Crystal	Symmetry	System	Functional	Average in-plane stress (tensile positive) [GPa]
ordered ZnGa0.5Al0.5	#12	+2.4% biaxial strain in the (001) plane, other dimensions held	GGA-PBEsol	3.896
PbSeSnTe	#129	+1.5% biaxial strain in the (001) plane, other dimensions held	r2SCAN+rVV10	1.881